According to phonons at Γ and the response to a field (r2SCAN+rVV10), RuTeSe in No. 198 (temperature: 300, carriers: electrons, doping: 19) has an εs (AMSET input) of 21.9 and an effective polar-mode energy Epo of 32 meV.

According to phonons at Γ and the response to a field (r2SCAN+rVV10), the bismuth magnesium telluride Bi₂MgTe₄ in No. 166 has an εs (AMSET input) of 48.5 and an effective polar-mode energy Epo of 18 meV.